Q: What does r²SCAN give for trigonal Li14P2O3N6 (P-3)?
A: The first-order pressure coefficient of the electronic gap is 82.6 meV/GPa, the calculated dE_g/d ln V is -7.34 eV, the calculated rate of change of the minimum vertical gap with the natural logarithm of volume is -1.55 eV and the K is 88.9 GPa.

Task: estimate the r²SCAN result for trigonal Cu2Mg2Sr3As4 (P-3m1).
Answer: first-order pressure coefficient of the electronic gap -5.6 meV/GPa, calculated dE_g/d ln V 0.32 eV, calculated rate of change of the minimum vertical gap with the natural logarithm of volume -4.93 eV and K 57.6 GPa

Q: What does r²SCAN give for monoclinic Th2FeSe5 (C2/c)?
A: The first-order pressure coefficient of the electronic gap is -4.1 meV/GPa, the calculated dE_g/d ln V is 0.30 eV, the calculated rate of change of the minimum vertical gap with the natural logarithm of volume is 0.30 eV, the volume scaling exponent of the magnetic moment is 0.12 and the K is 74.0 GPa.

Q: What does r²SCAN+rVV10 give for triclinic Au2SeBr3 (P-1)?
A: The first-order pressure coefficient of the electronic gap is -76.5 meV/GPa, the calculated dE_g/d ln V is 1.39 eV, the calculated rate of change of the minimum vertical gap with the natural logarithm of volume is 1.94 eV and the K is 18.2 GPa.